Simulation summary

Calculations on MgV<sub>2</sub>O<sub>4</sub>(OH)<sub>4</sub> (space group C2) with r2SCAN+rVV10 yield a magnetic moment of 0.00 μB per formula unit.
With r2SCAN+rVV10, we obtain for La<sub>3</sub>Sn (space group Pm-3m) a net magnetic moment per formula unit of 0.00 μB.
Calculations on Au<sub>2</sub>TiSi (space group P2<sub>1</sub>/m) with r2SCAN yield a net magnetic moment of 0.00 μB per formula unit.
Calculations on Ta3NbCo8Ga4 (space group Pm-3m) with WC (remark: another spin order may be lower) yield a net magnetic moment of 7.93 μB per formula unit.
Calculations on BHS2 (space group Cc) with r2SCAN yield a total magnetic moment of 0.00 μB/formula unit.
Calculations on ZrVS<sub>3</sub>Se (space group Pm) with vdW-DF (remark: another spin order may be lower) yield a net magnetic moment of 1.03 μB per formula unit.
Calculations on Ti<sub>2</sub>AgZn (space group P4/mmm) with PBEsol (remark: other calculations of this phase find no net moment) yield a net magnetic moment of 0.73 μB per formula unit.
With r2SCAN, we obtain for Ti4GaN2 (space group Cmcm) a total spin moment of 0.00 μB/formula unit.
Calculations on CaMnInO<sub>4</sub> (space group P2<sub>1</sub>) with r2SCAN+U+rVV10 yield a total magnetic moment of 0.00 μB/formula unit.
With PBEsol, we obtain for Fe2Pd3Pt2Ni (space group Pmm2) (remark: another spin order may be lower) a net moment of 7.70 μB per formula unit.
Calculations on cesium dititanate (space group C2/m) with HSEsol yield a magnetic moment of 0.00 μB/formula unit.
With r2SCAN, we obtain for Sr2TeO5 (space group P212121) a total magnetic moment of 0.00 μB per formula unit.